[DFT (r2SCAN)] Pt(311) contact on GaN(10-10) with Ga replaced by Mg at the interface, 2.02 × 10¹⁴ atoms per square centimeter (remark: an idealized interface; this method failed its lab check on Si and Ge): Schottky barrier height for electrons, φBn = 1.75 eV, Schottky barrier height to p-type material, φBp = 0.61 eV
[r2SCAN with HSE06 band edges] YRh5 on AlGaSb2(110) (remark: this method failed its lab check): electron Schottky barrier = 0.50 eV, hole Schottky barrier = 0.35 eV
[r2SCAN+rVV10 with HSE06 band edges] Fm-3m Pt(111) deposited on Pnma InSbS3(001) (remark: this method failed a lab check: a barrier's change between two metals on one substrate): electron Schottky barrier = 0.851 eV, hole Schottky barrier = 1.30 eV
[r2SCAN+rVV10 with HSE06 band edges] I4/mmm WSi2(001) deposited on P3221 SiO2(01-11) (remark: this method failed a lab check: a barrier's change between two metals on one substrate): electron Schottky barrier = 2.98 eV, hole Schottky barrier = 4.88 eV [experiment: WSi2 on SiO2 (amorphous): Schottky barrier for electrons 3.9 eV (film, SiO2 electron affinity taken as 0.9 eV, C-V)]
[r2SCAN with HSE06 band edges] IrGe/GaN(000-1) (remark: this method failed its lab check): electron Schottky barrier = 0.68 eV, hole Schottky barrier = 2.48 eV
[r2SCAN+rVV10 with HSE06 band edges] P4/mmm NbIr(101) on F-43m BN(110) (remark: this method failed a lab check: a barrier's change between two metals on one substrate): electron Schottky barrier = 3.03 eV, hole Schottky barrier = 2.76 eV
[r2SCAN+rVV10 with HSE06 band edges] Pnma Co2Si(100) deposited on P21/m PbTi3O7(101) (remark: this method failed a lab check: a barrier's change between two metals on one substrate): electron Schottky barrier = 0.828 eV, hole Schottky barrier = 2.46 eV
[r2SCAN with HSE06 band edges] Nb5Si3 on GaN(0001) (remark: this method failed its lab check): electron Schottky barrier = 1.05 eV, hole Schottky barrier = 2.10 eV
[r2SCAN with hybrid band edges] a-Si0.6Zr0.4O1.45N0.36/GaN stack (remark: a learned potential made the glass; this method failed a lab check: barrier for electrons): electron tunneling barrier = 2.328 eV
[r2SCAN+rVV10 with HSE06 band edges] P213 CoSi(100) deposited on I-42d AgAlSe2(101) (remark: this method failed a lab check: a barrier's change between two metals on one substrate): electron Schottky barrier = 1.02 eV, hole Schottky barrier = 1.30 eV
[r2SCAN+rVV10 with HSE06 band edges] Fd-3m LaPt2(110) deposited on Cmce P(010) (remark: this method failed a lab check: a barrier's change between two metals on one substrate): electron Schottky barrier = 0.06 eV, hole Schottky barrier = 0.34 eV
[r2SCAN+rVV10 with HSE06 band edges] P-6m2 MoP(10-10) deposited on P21/c Ba3As14(001) (remark: this method failed a lab check: a barrier's change between two metals on one substrate): electron Schottky barrier = 0.45 eV, hole Schottky barrier = 1.31 eV
[hybrid DFT (HSE06)] Al_Si substitutional impurity at the NiSi2(111)∥Si(111) interface, type-B orientation, 1.95 × 10¹⁴ atoms per square centimeter (remark: an idealized interface; the same calculation in r2SCAN failed its lab check): Schottky barrier height for electrons, φBn = 1.02 eV, Schottky barrier height to p-type material, φBp = 0.13 eV
[r2SCAN with HSE06 band edges] Er3Si5/6H-SiC(000-1) (remark: this method failed its lab check; 4f levels left out): electron Schottky barrier = 1.75 eV, hole Schottky barrier = 1.16 eV
[r2SCAN with HSE06 band edges] ZrB12/AlGaN2(10-10) (remark: this method failed its lab check): electron Schottky barrier = 1.91 eV, hole Schottky barrier = 2.27 eV
[r2SCAN+rVV10 with HSE06 band edges] I4/mcm W2B(101) deposited on F-43m CdTe(110) (remark: this method failed a lab check: a barrier's change between two metals on one substrate): electron Schottky barrier = 0.00 eV, hole Schottky barrier = 1.30 eV
[r2SCAN+rVV10 with HSE06 band edges] Bi(0001) on SrO-terminated SrTiO3(001) (cubic perovskite structure): electron Schottky barrier = 2.18 eV
[r2SCAN+rVV10 with HSE06 band edges] Co(0001) on Y2SiO5(001) (X2 oxyorthosilicate structure): electron Schottky barrier = 2.90 eV
[r2SCAN+rVV10 with HSE06 band edges] P-6m2 MoP(10-11) deposited on R-3c InF3(0001) (remark: this method failed a lab check: a barrier's change between two metals on one substrate): electron Schottky barrier = 0.50 eV, hole Schottky barrier = 5.94 eV
[r2SCAN with HSE06 band edges] Hf2Si/α-Ga2O3(0001) (remark: this method failed its lab check): electron Schottky barrier = -0.43 eV, hole Schottky barrier = 5.05 eV
[r2SCAN+rVV10 with HSE06 band edges] Pm-3n V3Ge(100) deposited on P63/m LaBr3(11-20) (remark: this method failed a lab check: a barrier's change between two metals on one substrate): electron Schottky barrier = 1.19 eV, hole Schottky barrier = 3.21 eV
[r2SCAN+rVV10 with HSE06 band edges] Im-3m W(110) deposited on F-43m InP(110) (remark: this method failed a lab check: a barrier's change between two metals on one substrate): electron Schottky barrier = 0.18 eV, hole Schottky barrier = 1.20 eV
[r2SCAN with HSE06 band edges] Nb3Ir/In2AsP(001) (remark: this method failed its lab check): electron Schottky barrier = 0.00 eV, hole Schottky barrier = 0.75 eV
[r2SCAN with HSE06 band edges] Nb3Sn/c-BN(001) (remark: this method failed its lab check): electron Schottky barrier = 3.52 eV, hole Schottky barrier = 2.27 eV
[r2SCAN with HSE06 band edges] HfRh3/GaSb(110) (remark: this method failed its lab check): electron Schottky barrier = 0.38 eV, hole Schottky barrier = 0.15 eV
[r2SCAN with HSE06 band edges] La on Ge(111): electron Schottky barrier = 0.451 eV, hole Schottky barrier = 0.201 eV
[r2SCAN with HSE06 band edges] RhGe/Si(001): electron Schottky barrier = 0.579 eV, hole Schottky barrier = 0.540 eV
[r2SCAN+rVV10 with HSE06 band edges] CoAl(110) on MgSiN2(010) (β-NaFeO2 structure): electron Schottky barrier = 2.67 eV
[r2SCAN with hybrid band edges] a-Ti0.8Pr0.2O1.9/GaN stack (remark: a learned potential made the glass; this method failed a lab check: barrier for electrons; 4f levels left out): electron tunneling barrier = 0.728 eV
[r2SCAN+rVV10 with HSE06 band edges] P-62m Pd2Si(10-10) deposited on P42/mnm SnO2(110), lattice match 2 (remark: this method failed a lab check: a barrier's change between two metals on one substrate): electron Schottky barrier = -0.272 eV, hole Schottky barrier = 3.13 eV
[r2SCAN+rVV10 with HSE06 band edges] Fm-3m Al(100) deposited on Pnma SrHfO3(001), lattice match 4 (remark: this method failed a lab check: a barrier's change between two metals on one substrate): electron Schottky barrier = 0.922 eV, hole Schottky barrier = 4.82 eV
[r2SCAN with HSE06 band edges] TiS/Ge(001) (remark: this method failed its lab check): electron Schottky barrier = 0.62 eV, hole Schottky barrier = 0.03 eV